Calculated properties

| Crystal | Space group | System | Theory | Remark | Formation energy with Fermi level in mid gap [eV] |
|---|---|---|---|---|---|
| AgCd2GaS4 | Pmn21 | Si on Ga's site, in the growth that favours it most | r2SCAN with HSE06 band edges | further charges may be stable | 0.12 |
| m-gallium(II) telluride | - | antimony on the tellurium site (SbTe), most favourable growth environment for this defect, position 4i, (x, y, z) = (0.34, 0, 0.32) | r2SCAN+rVV10 with HSE06 band edges | - | 0.18 |